Calculated properties

Sr2MnZrO6 in Fm-3m by r2SCAN+U => electron effective mass m$_{n}$* (density of states) 1.6 m_0, conduction-band effective DOS at 300 K 4.9e+19 per cm³, ΔE to next CB (same spin) 0.10 eV, hole effective mass 1.9 m_0, valence band DOS mass 4.0 m_0, effective DOS N$_{v}$ (T = 300 K) 2e+20 per cm³
AmBr$_{2}$ in Pnma by r2SCAN+rVV10 => electron effective mass m$_{n}$* (density of states) 0.22 m_0, conduction-band effective DOS at 300 K 2.6e+18 per cm³, ΔE to next CB (same spin) 0.05 eV, spin splitting between the conduction band edges 0.51 eV, hole effective mass 19 m_0, valence band DOS mass 8.2 m_0
Cs$_{2}$F$_{7}$KSn$_{2}$ in C2/m by r²SCAN => electron effective mass m$_{n}$* (density of states) 0.68 m_0, conduction-band effective DOS at 300 K 1.4e+19 per cm³, E$_{CB2}$ − E$_{CB1}$ 0.75 eV, hole effective mass 3.0 m_0, valence band DOS mass 2.8 m_0, effective DOS N$_{v}$ (T = 300 K) 1.2e+20 per cm³
DyKSe$_{2}$ in R-3m by r2SCAN+rVV10 => electron effective mass m$_{n}$* (density of states) 1.3 m_0, conduction-band effective DOS at 300 K 3.9e+19 per cm³, E$_{CB2}$ − E$_{CB1}$ 2.37 eV, hole effective mass 0.68 m_0, valence band DOS mass 1.3 m_0, effective DOS N$_{v}$ (T = 300 K) 3.9e+19 per cm³
C10H13Br2N in Fdd2 by r2SCAN+rVV10 => electron effective mass m$_{n}$* (density of states) 9.1 m_0, conduction-band effective DOS at 300 K 6.9e+20 per cm³, E$_{CB2}$ − E$_{CB1}$ 0.00 eV, hole effective mass 3.8 m_0, valence band DOS mass 3.2 m_0, effective DOS N$_{v}$ (T = 300 K) 1.4e+20 per cm³
AmO$_{12}$P$_{4}$Tl$_{2}$ in I-4 by r²SCAN => electron effective mass m$_{n}$* (density of states) 1.4 m_0, conduction-band effective DOS at 300 K 4e+19 per cm³, ΔE to next CB (same spin) 0.72 eV, spin splitting between the conduction band edges 0.08 eV, valence band DOS mass 11 m_0, effective DOS N$_{v}$ (T = 300 K) 9.4e+20 per cm³
Bi2ZnTiO6 in Amm2 by r²SCAN => electron effective mass m$_{n}$* (density of states) 0.79 m_0, conduction-band effective DOS at 300 K 1.8e+19 per cm³, E$_{CB2}$ − E$_{CB1}$ 1.02 eV, hole effective mass 3.9 m_0, valence band DOS mass 9.1 m_0, effective DOS N$_{v}$ (T = 300 K) 6.9e+20 per cm³
NaGaO2 in R-3m by r²SCAN => electron effective mass m$_{n}$* (density of states) 0.33 m_0, conduction-band effective DOS at 300 K 4.8e+18 per cm³, E$_{CB2}$ − E$_{CB1}$ 3.77 eV, hole effective mass 1.6 m_0, valence band DOS mass 12 m_0, effective DOS N$_{v}$ (T = 300 K) 1.1e+21 per cm³
LiMg$_{4}$O$_{12}$V$_{3}$ in I-42d by r²SCAN => electron effective mass m$_{n}$* (density of states) 16 m_0, conduction-band effective DOS at 300 K 1.5e+21 per cm³, E$_{CB2}$ − E$_{CB1}$ 0.00 eV, hole effective mass 14 m_0, valence band DOS mass 16 m_0, effective DOS N$_{v}$ (T = 300 K) 1.6e+21 per cm³
Br$_{6}$CdKY in P-31c by r2SCAN+rVV10 => electron effective mass m$_{n}$* (density of states) 1.2 m_0, conduction-band effective DOS at 300 K 3.4e+19 per cm³, E$_{CB2}$ − E$_{CB1}$ 0.00 eV, hole effective mass 5.7 m_0, valence band DOS mass 12 m_0, effective DOS N$_{v}$ (T = 300 K) 1.1e+21 per cm³
C$_{14}$H$_{12}$N$_{2}$NiO$_{4}$ in P2$_{1}$/c by r2SCAN+rVV10 => electron effective mass m$_{n}$* (density of states) 25 m_0, conduction-band effective DOS at 300 K 3.1e+21 per cm³, E$_{CB2}$ − E$_{CB1}$ 0.00 eV, hole effective mass 4.4 m_0, valence band DOS mass 8.6 m_0, effective DOS N$_{v}$ (T = 300 K) 6.3e+20 per cm³
C$_{14}$H$_{12}$ClN$_{5}$ in P-1 by r2SCAN+rVV10 => electron effective mass m$_{n}$* (density of states) 9.7 m_0, conduction-band effective DOS at 300 K 7.6e+20 per cm³, E$_{CB2}$ − E$_{CB1}$ 0.01 eV, hole effective mass 21 m_0, valence band DOS mass 11 m_0, effective DOS N$_{v}$ (T = 300 K) 9.5e+20 per cm³
Ge$_{2}$MnNaO$_{6}$ in C2/c by r2SCAN+U => electron effective mass m$_{n}$* (density of states) 1.6 m_0, conduction-band effective DOS at 300 K 5.2e+19 per cm³, ΔE to next CB (same spin) 0.02 eV, spin splitting between the conduction band edges 1.87 eV, hole effective mass 4.0 m_0, valence band DOS mass 3.8 m_0
LaWN3 in Pmc21 by r²SCAN => electron effective mass m$_{n}$* (density of states) 0.40 m_0, conduction-band effective DOS at 300 K 6.4e+18 per cm³, E$_{CB2}$ − E$_{CB1}$ 1.10 eV, hole effective mass 0.91 m_0, valence band DOS mass 0.94 m_0, effective DOS N$_{v}$ (T = 300 K) 2.3e+19 per cm³
Rb2LiRhBr6 in P-3m1 by r2SCAN+rVV10 => electron effective mass m$_{n}$* (density of states) 3.3 m_0, conduction-band effective DOS at 300 K 1.5e+20 per cm³, E$_{CB2}$ − E$_{CB1}$ 0.42 eV, hole effective mass 3.5 m_0, valence band DOS mass 6.9 m_0, effective DOS N$_{v}$ (T = 300 K) 4.5e+20 per cm³
C$_{16}$H$_{24}$AgKN$_{4}$O$_{12}$ in I4/m by r2SCAN+rVV10 => electron effective mass m$_{n}$* (density of states) 23 m_0, conduction-band effective DOS at 300 K 2.7e+21 per cm³, E$_{CB2}$ − E$_{CB1}$ 2.24 eV, hole effective mass 10 m_0, valence band DOS mass 7.0 m_0, effective DOS N$_{v}$ (T = 300 K) 4.6e+20 per cm³
La$_{2}$O$_{6}$PtZn in C2/m by r²SCAN => electron effective mass m$_{n}$* (density of states) 1.7 m_0, conduction-band effective DOS at 300 K 5.4e+19 per cm³, E$_{CB2}$ − E$_{CB1}$ 1.17 eV, hole effective mass 1.9 m_0, valence band DOS mass 1.9 m_0, effective DOS N$_{v}$ (T = 300 K) 6.7e+19 per cm³
GeS$_{3}$Y in P2$_{1}$/c by r²SCAN => electron effective mass m$_{n}$* (density of states) 2.8 m_0, conduction-band effective DOS at 300 K 1.2e+20 per cm³, E$_{CB2}$ − E$_{CB1}$ 0.16 eV, hole effective mass 1.0 m_0, valence band DOS mass 1.5 m_0, effective DOS N$_{v}$ (T = 300 K) 4.6e+19 per cm³
K3Pr2AcO6 in C2/m by r²SCAN => electron effective mass m$_{n}$* (density of states) 1.4 m_0, conduction-band effective DOS at 300 K 4.1e+19 per cm³, E$_{CB2}$ − E$_{CB1}$ 0.58 eV, hole effective mass 3.7 m_0, valence band DOS mass 5.8 m_0, effective DOS N$_{v}$ (T = 300 K) 3.5e+20 per cm³
Cl$_{6}$LiNa$_{2}$V in R3 by r2SCAN+U => electron effective mass m$_{n}$* (density of states) 3.7 m_0, conduction-band effective DOS at 300 K 1.8e+20 per cm³, ΔE to next CB (same spin) 1.49 eV, spin splitting between the conduction band edges 1.24 eV, hole effective mass 6.8 m_0, valence band DOS mass 8.9 m_0
Cl$_{3}$Nd$_{5}$O$_{10}$Te$_{2}$ in C2/m by r²SCAN => electron effective mass m$_{n}$* (density of states) 2.9 m_0, conduction-band effective DOS at 300 K 1.2e+20 per cm³, E$_{CB2}$ − E$_{CB1}$ 0.56 eV, hole effective mass 2.3 m_0, valence band DOS mass 7.6 m_0, effective DOS N$_{v}$ (T = 300 K) 5.3e+20 per cm³
Li3ClF2 in Immm by r²SCAN => electron effective mass m$_{n}$* (density of states) 0.69 m_0, conduction-band effective DOS at 300 K 1.4e+19 per cm³, E$_{CB2}$ − E$_{CB1}$ 2.02 eV, hole effective mass 1.2 m_0, valence band DOS mass 6.7 m_0, effective DOS N$_{v}$ (T = 300 K) 4.3e+20 per cm³
Ba$_{2}$O$_{28}$S$_{8}$Si in P2$_{1}$/c by r²SCAN => electron effective mass m$_{n}$* (density of states) 0.78 m_0, conduction-band effective DOS at 300 K 1.7e+19 per cm³, E$_{CB2}$ − E$_{CB1}$ 0.28 eV, hole effective mass 20 m_0, valence band DOS mass 14 m_0, effective DOS N$_{v}$ (T = 300 K) 1.3e+21 per cm³
Ag$_{6}$BaTe$_{4}$ in Cm by r2SCAN+rVV10 => electron effective mass m$_{n}$* (density of states) 0.11 m_0, conduction-band effective DOS at 300 K 8.7e+17 per cm³, E$_{CB2}$ − E$_{CB1}$ 1.13 eV, hole effective mass 0.30 m_0, valence band DOS mass 0.44 m_0, effective DOS N$_{v}$ (T = 300 K) 7.4e+18 per cm³